formula  space group  theory  result
BIrNY  P4/nmm  DFT-r2SCAN  ħω_p 3.15 eV; Fermi velocity vF (rms) 6.01 ×10⁵ m/s; bulk resistivity × electron mean free path 31.4 ×10⁻¹⁶ Ω m²; minimum plasma frequency 3.04 eV; maximum Drude plasma frequency 3.21 eV; electrical resistivity times electron mean free path (ρ·λ) for transport along the best axis 28.6 ×10⁻¹⁶ Ω m²
MgSi  Cmcm  DFT-r2SCAN  ħω_p 5.82 eV; Fermi velocity vF (rms) 8.79 ×10⁵ m/s; bulk resistivity × electron mean free path 13.2 ×10⁻¹⁶ Ω m²; minimum plasma frequency 5.10 eV; maximum Drude plasma frequency 6.46 eV; electrical resistivity times electron mean free path (ρ·λ) for transport along the best axis 10.6 ×10⁻¹⁶ Ω m²
GePtTe  Pmn21  DFT-r2SCAN  ħω_p 2.14 eV; Fermi velocity vF (rms) 5.80 ×10⁵ m/s; bulk resistivity × electron mean free path 65.6 ×10⁻¹⁶ Ω m²; minimum plasma frequency 1.78 eV; maximum Drude plasma frequency 2.48 eV; electrical resistivity times electron mean free path (ρ·λ) for transport along the best axis 49.6 ×10⁻¹⁶ Ω m²
La  Im-3m  DFT-r2SCAN  ħω_p 4.90 eV; Fermi velocity vF (rms) 5.02 ×10⁵ m/s; bulk resistivity × electron mean free path 10.8 ×10⁻¹⁶ Ω m²; degree of transport spin polarisation 14 %
AsPd6Sn2  P-62m  DFT-r2SCAN  ħω_p 4.22 eV; Fermi velocity vF (rms) 7.57 ×10⁵ m/s; bulk resistivity × electron mean free path 21.9 ×10⁻¹⁶ Ω m²; minimum plasma frequency 4.12 eV; maximum Drude plasma frequency 4.26 eV; electrical resistivity times electron mean free path (ρ·λ) for transport along the best axis 21.1 ×10⁻¹⁶ Ω m²
Mn4Ga2CN  P-3m1  DFT-r2SCAN  ħω_p 2.79 eV; Fermi velocity vF (rms) 3.88 ×10⁵ m/s; bulk resistivity × electron mean free path 27.0 ×10⁻¹⁶ Ω m²; minimum plasma frequency 0.96 eV; maximum Drude plasma frequency 3.35 eV; electrical resistivity times electron mean free path (ρ·λ) for transport along the best axis 19.1 ×10⁻¹⁶ Ω m²
B14NiY4  P4/mnc  DFT-r2SCAN  ħω_p 2.30 eV; Fermi velocity vF (rms) 4.01 ×10⁵ m/s; bulk resistivity × electron mean free path 40.1 ×10⁻¹⁶ Ω m²; minimum plasma frequency 2.09 eV; maximum Drude plasma frequency 2.66 eV; electrical resistivity times electron mean free path (ρ·λ) for transport along the best axis 30.3 ×10⁻¹⁶ Ω m²
B4Fe2Ir2RhY2  Fmmm  DFT-r2SCAN  ħω_p 3.23 eV; Fermi velocity vF (rms) 3.18 ×10⁵ m/s; bulk resistivity × electron mean free path 16.3 ×10⁻¹⁶ Ω m²; minimum plasma frequency 3.02 eV; maximum Drude plasma frequency 3.54 eV; electrical resistivity times electron mean free path (ρ·λ) for transport along the best axis 14.2 ×10⁻¹⁶ Ω m²
NSc3Zn  Cmcm  DFT-r2SCAN  ħω_p 2.67 eV; Fermi velocity vF (rms) 2.75 ×10⁵ m/s; bulk resistivity × electron mean free path 21.0 ×10⁻¹⁶ Ω m²; minimum plasma frequency 1.44 eV; maximum Drude plasma frequency 3.73 eV; electrical resistivity times electron mean free path (ρ·λ) for transport along the best axis 12.1 ×10⁻¹⁶ Ω m²
IrLa2Rh3  R-3m  DFT-r2SCAN  ħω_p 3.45 eV; Fermi velocity vF (rms) 4.63 ×10⁵ m/s; bulk resistivity × electron mean free path 19.7 ×10⁻¹⁶ Ω m²; minimum plasma frequency 3.41 eV; maximum Drude plasma frequency 3.53 eV; electrical resistivity times electron mean free path (ρ·λ) for transport along the best axis 19.0 ×10⁻¹⁶ Ω m²
Cr4MoNb  F-43m  DFT-r2SCAN  ħω_p 3.63 eV; Fermi velocity vF (rms) 2.49 ×10⁵ m/s; bulk resistivity × electron mean free path 10.3 ×10⁻¹⁶ Ω m²; degree of transport spin polarisation -11 %
Ir2Al8Si  C2/m  DFT-r2SCAN  ħω_p 4.22 eV; Fermi velocity vF (rms) 7.09 ×10⁵ m/s; bulk resistivity × electron mean free path 20.7 ×10⁻¹⁶ Ω m²; minimum plasma frequency 3.83 eV; maximum Drude plasma frequency 4.76 eV; electrical resistivity times electron mean free path (ρ·λ) for transport along the best axis 17.7 ×10⁻¹⁶ Ω m²
EuAuAs  P63/mmc  DFT-r2SCAN  ħω_p 1.41 eV; Fermi velocity vF (rms) 3.71 ×10⁵ m/s; bulk resistivity × electron mean free path 106 ×10⁻¹⁶ Ω m²; minimum plasma frequency 0.65 eV; maximum Drude plasma frequency 1.67 eV; electrical resistivity times electron mean free path (ρ·λ) for transport along the best axis 80.1 ×10⁻¹⁶ Ω m²
Na8P4V  Fd-3m  DFT-r2SCAN  ħω_p 0.95 eV; Fermi velocity vF (rms) 2.14 ×10⁵ m/s; bulk resistivity × electron mean free path 120 ×10⁻¹⁶ Ω m²; degree of transport spin polarisation 100 %
Ga2MgSrZn2  P-3m1  DFT-r2SCAN  ħω_p 4.93 eV; Fermi velocity vF (rms) 7.81 ×10⁵ m/s; bulk resistivity × electron mean free path 16.6 ×10⁻¹⁶ Ω m²; minimum plasma frequency 4.47 eV; maximum Drude plasma frequency 5.14 eV; electrical resistivity times electron mean free path (ρ·λ) for transport along the best axis 15.4 ×10⁻¹⁶ Ω m²
CoInPtZr  F-43m  DFT-r2SCAN  ħω_p 2.83 eV; Fermi velocity vF (rms) 4.39 ×10⁵ m/s; bulk resistivity × electron mean free path 27.4 ×10⁻¹⁶ Ω m²